First-principles data

Pd₁₂Si₆Sr [R3̄m] by r2SCAN meta-GGA => average QTAIM atomic volume of Sr 20.2 Å³, average QTAIM atomic volume of Pd 18.1 Å³, average QTAIM atomic volume of Si 11.5 Å³
Ga₄NiRh₂Y [R3̄m] by r2SCAN meta-GGA => average QTAIM atomic volume of Y 16.5 Å³, average QTAIM atomic volume of Ni 11.8 Å³, average QTAIM atomic volume of Rh 19.5 Å³, average QTAIM atomic volume of Ga 15.1 Å³
CaIn₅Pt [P4/mmm] by r2SCAN meta-GGA => average QTAIM atomic volume of Ca 14.1 Å³, average QTAIM atomic volume of Pt 25.6 Å³, average QTAIM atomic volume of In 25.3 Å³
B₂CaLaNi₆Pd₂ [P6/mmm] by r2SCAN meta-GGA => average QTAIM atomic volume of Ca 11.9 Å³, average QTAIM atomic volume of La 20.0 Å³, average QTAIM atomic volume of Ni 13.0 Å³, average QTAIM atomic volume of Pd 17.4 Å³, average QTAIM atomic volume of B 7.9 Å³
Sr3Pd3Ga [C2/m] by r2SCAN meta-GGA => average QTAIM atomic volume of Sr 20.9 Å³, average QTAIM atomic volume of Pd 32.2 Å³, average QTAIM atomic volume of Ga 19.7 Å³
Sc₂Si₄W₃ [P2₁/c] by r2SCAN meta-GGA => average QTAIM atomic volume of Sc 10.6 Å³, average QTAIM atomic volume of W 17.2 Å³, average QTAIM atomic volume of Si 16.7 Å³
CaMg₃Sn₂ [C2/m] by r2SCAN meta-GGA => average QTAIM atomic volume of Ca 17.2 Å³, average QTAIM atomic volume of Mg 8.7 Å³, average QTAIM atomic volume of Sn 56.6 Å³
BaPdZn [P6̄m2] by r2SCAN meta-GGA => average QTAIM atomic volume of Ba 28.2 Å³, average QTAIM atomic volume of Pd 29.6 Å³, average QTAIM atomic volume of Zn 22.0 Å³
GaHf₆N₃ [P2₁/m] by r2SCAN meta-GGA => average QTAIM atomic volume of Ga 23.7 Å³, average QTAIM atomic volume of Hf 15.6 Å³, average QTAIM atomic volume of N 11.9 Å³
AsBrK₄ [I4₁/amd] by r2SCAN+rVV10 => average QTAIM atomic volume of K 26.6 Å³, average QTAIM atomic volume of As 70.8 Å³, average QTAIM atomic volume of Br 53.0 Å³
Al₃CaLa₂Pd₄ [P4̄m2] by r2SCAN meta-GGA => average QTAIM atomic volume of Ca 13.2 Å³, average QTAIM atomic volume of La 23.4 Å³, average QTAIM atomic volume of Pd 28.5 Å³, average QTAIM atomic volume of Al 12.8 Å³
B₂CrF₈ [C2/m] by r2SCAN+U+rVV10 => average QTAIM atomic volume of Cr 11.3 Å³, average QTAIM atomic volume of B 1.0 Å³, average QTAIM atomic volume of F 13.8 Å³
Th2GeSe [R-3m] by r2SCAN+rVV10 => average QTAIM atomic volume of Th 24.4 Å³, average QTAIM atomic volume of Ge 30.2 Å³, average QTAIM atomic volume of Se 29.6 Å³
AgCoSe₄ [P2/m] by r2SCAN meta-GGA => average QTAIM atomic volume of Co 10.6 Å³, average QTAIM atomic volume of Ag 18.9 Å³, average QTAIM atomic volume of Se 23.7 Å³
Mg₂Rh₃ [C2/m] by r2SCAN meta-GGA => average QTAIM atomic volume of Mg 6.6 Å³, average QTAIM atomic volume of Rh 22.2 Å³
Nb₅Ta₄W [P4/mmm] by r2SCAN meta-GGA => average QTAIM atomic volume of Ta 18.7 Å³, average QTAIM atomic volume of Nb 16.6 Å³, average QTAIM atomic volume of W 20.0 Å³